At the r²SCAN level, Cu7Ge (Fm-3m) shows a magnetic moment of 0.0 μB per atom. According to r²SCAN, Ba4SnBi (I41/amd, No. 141) has a magnetic moment of 0.2 μB per atom. According to r2SCAN+U, Tl2FeSbO6 (P1) has a magnetic moment of 0.0 μB per atom. At the GGA-PBEsol level, MnFeCo3Ni3 (P4mm) (+1.2% biaxial strain in the (001) plane) shows a magnetic moment of 1.4 μB per atom. At the r2SCAN+rVV10 level, Cs3SmSb2 (Ibam, No. 72) (remark: 4f moments left out) shows a magnetic moment of 0.0 μB per atom. According to r2SCAN+rVV10, CaNiO (P42/mmc, No. 131) (on the lattice of CaNiN) has a magnetic moment of 0.0 μB per atom. According to HSE, MnSeF (P3m1, No. 156) (+2.25% shear strain between [11-20] and [1-100]) has a magnetic moment of 1.3 μB per atom. At the r²SCAN level, YScAl (I4mm) shows a magnetic moment of 0.0 μB per atom.